Calculated properties

## Sr2ZrPdO6 (space group Fm-3m, No. 225)
DFT-r2SCAN results
volume: 13.1 Å³/atom

## AcScO3 (space group Imma, No. 74)
r2SCAN + spin-orbit coupling results
valence split off energy: 0.16 eV
valence spin splitting: 0.00 meV
valence spin splitting coefficient α: 0.00 eV Å
conduction spin splitting: 0.00 meV
conduction spin splitting coefficient α: 0.00 eV Å

## KZr2PbO6 (space group C2/c, No. 15)
DFT (LDA) results
remark: doubtful: it includes the strain energy of another functional's geometry
formation energy: -2.77 eV/atom

## C13H22B2N2Zn (space group P-1, No. 2)
r2SCAN + spin-orbit coupling results
r2SCAN gap with the coupling: 4.25 eV

## Mg3VBr8 (space group R-3m, No. 166)
r2SCAN+U+rVV10 results
field gradient Vzz (Mg): 0.117 ×10²¹ V/m²
field gradient's asymmetry (Mg): 0.02
quadrupole coupling size (Mg): 0.561 MHz
highest NQR line (Mg): 0.168 MHz
field gradient Vzz (V): 0.054 ×10²¹ V/m²
field gradient's asymmetry (V): 0.07

## Y3Ag4AlS8 (space group C2/m, No. 12)
r2SCAN+rVV10 results
mean Bader basin volume (Ag): 19.2 Å³
mean Bader basin volume (Y): 14.2 Å³
mean Bader basin volume (Al): 5.6 Å³
mean Bader basin volume (S): 25.5 Å³

## Ruddlesden–Popper antiperovskite Li7O2Br3
DFT-r2SCAN results
rms displacement at 298 K (Li, c): 0.145 Å
rms displacement at 298 K (Li, perpendicular to c): 0.142 Å
rms displacement at 298 K (O, c): 0.099 Å
rms displacement at 298 K (O, perpendicular to c): 0.090 Å
rms displacement at 298 K (Br, c): 0.117 Å
rms displacement at 298 K (Br, perpendicular to c): 0.111 Å

## Sc2Mo (space group P4/nmm)
DFT-r2SCAN results
interband ε2 (3 eV): 14
interband ε2 (5 eV): 7.8

## Ru3Ge (space group Fm-3m, No. 225)
DFT-PBEsol results
remark: without LO-TO splitting
highest zone-center phonon: 194 cm-1

## KCrSnSe4 (space group Pm, No. 6)
r2SCAN+rVV10 results
mean Bader charge (K): 0.82 e
mean Bader charge (Cr): 1.28 e
mean Bader charge (Sn): 1.40 e
mean Bader charge (Se): -0.88 e

## LuNiSi (space group I41md)
DFT-r2SCAN results
remark: without LO-TO splitting
highest zone-center phonon: 404 cm-1

## MgHBr (space group R-3m, No. 166)
r2SCAN+rVV10 results
density: 3.26 g/cm³
energy above competing phases: 89 meV/atom
cohesive energy: 2.78 eV/atom

## Li4AgCl5 (space group R3m, No. 160), uniaxially strained by +2% along [1-100], zero transverse strain
DFT-r2SCAN results
remark: without LO-TO splitting
highest zone-center phonon: 418 cm-1

## Rb4H4Te2O10·10H2O (space group P-1, No. 2)
DFT-r2SCAN results
electron effective mass: 0.87 m_e

## CaMg5Bi4 (space group P-3m1, No. 164)
r2SCAN+rVV10 results
remark: without LO-TO splitting
highest zone-center phonon: 242 cm-1

## YAu2Si (space group Pnma)
DFT-r2SCAN results
absorption of a small sphere in water (400 to 700 nm): 13 μm²/μm³
absorption of a small sphere in water (700 to 1350 nm): 4.8 μm²/μm³

## Ba2NiPaO6 (space group Fm-3m, No. 225)
r2SCAN+U results
states at the Fermi level per eV per atom of its element (Ba 5d): 0.003
states at the Fermi level per eV per atom of its element (Ni 3d): 0.36
states at the Fermi level per eV per atom of its element (Pa 6d): 0.018
states at the Fermi level per eV per atom of its element (Pa 5f): 0.16
states at the Fermi level per eV per atom of its element (O 2p): 0.19

## CsCe2CuS4 (space group Cmcm)
r2SCAN+rVV10 results
quadrupole coupling size (Cu): 12.2 MHz
highest NQR line (Cu): 6.12 MHz

## Ti3MoSi2 (space group Fmm2)
DFT-HSE06 results
lowest optical phonon at the zone centre (negative if imaginary): 169.9 cm⁻¹

## amorphous AlSiON (23.2 at.% Al, 18.3 at.% Si, 32.8 at.% O and 25.7 at.% N)
r2SCAN+rVV10 results
remark: a learned potential made the glass
harmonic heat capacity (500 K): 0.988 J/(g K)
harmonic heat capacity (600 K): 1.05 J/(g K)

## Tb5As2O10Cl (space group C2/m)
DFT-r2SCAN results
formation energy: -3.17 eV/atom

## Hg5Bi2 (space group R-3m, No. 166), (11-26) face
r2SCAN+rVV10 results
remark: perhaps lowered by a distortion
surface energy: 0.42 J/m2

## bixbyite indium(III) oxide, nearest-neighbor F_i–Mg_In pair
DFT-HSE06 results
remark: Mg_In–F_i can rearrange into a lower defect
transition level above valence band (-1/-2): 1.69 eV
transition level below conduction band (-1/-2): 0.91 eV

## Sc8IrAu2 (space group C2/m, No. 12)
DFT-r2SCAN results
mean Bader charge (Sc): 1.34 e
mean Bader charge (Ir): -4.06 e
mean Bader charge (Au): -3.33 e

## C5H4INO (space group Pna21)
r2SCAN+rVV10 results
electrons per atom (filled shells, N 2p): 3.5
band centre from the valence band top (filled shells, N 2p): -4.50 eV
electrons per atom (filled shells, I 5p): 4.9
band centre from the valence band top (filled shells, I 5p): -1.64 eV

## DyCuSn (space group P6_3/mmc, No. 194)
DFT-HSE06 results
undoped Seebeck coefficient (a, 300 K): -5 μV/K
undoped Seebeck coefficient (a, 600 K): -10 μV/K
undoped Seebeck coefficient (a, 900 K): -15 μV/K
undoped Seebeck coefficient (c, 300 K): 6 μV/K
undoped Seebeck coefficient (c, 600 K): 10 μV/K
undoped Seebeck coefficient (c, 900 K): 12 μV/K

## SnV4O12 (space group C2, No. 5), electrons in the conduction band
HSE06 + spin-orbit coupling results
remark: The electrons are so heavy that they may hop rather than move in bands, which the calculation assumes
Seebeck coefficient at 300 K (doping 1e+18 per cm³): -731 μV/K
Seebeck coefficient at 300 K (doping 1e+19 per cm³): -533 μV/K
Seebeck coefficient at 300 K (doping 1e+20 per cm³): -335 μV/K
Seebeck coefficient at 300 K (doping 1e+21 per cm³): -136 μV/K

## lanthanum dititanate (space group Cmc2_1, No. 36)
DFT-r2SCAN results
density: 5.78 g/cm³
energy above competing phases: 7 meV/atom
cohesive energy: 7.01 eV/atom
measured: La2Ti2O7 (monoclinic layered perovskite, P21): density 5.78 g/cm³ (theoretical density from unit cell)

## MgCd7Te8 (space group F-43m), Li on Mg's site
DFT-HSE06 results
transition level above valence band (0/-1): 0.09 eV
transition level below conduction band (0/-1): 1.67 eV

## Au2MnRhS4 (space group P2, No. 3), 1/1 superlattice
MACE-MPA-0 (machine-learned potential) results
volume: 18.8 Å³/atom

## CrGeO4 (space group I4_1md, No. 109), (100) face, 9.3 Å thick layer
DFT (LDA) results
remark: doubtful: it includes the strain energy of another functional's geometry
surface energy: 1.33 J/m2

## trigonal Er2O2Se(0001) deposited on tetragonal CuGaS2(101)
r2SCAN+rVV10 with HSE06 band edges results
remark: 4f levels left out
valence offset (film less substrate): 0.261 eV
conduction offset (film less substrate): 1.05 eV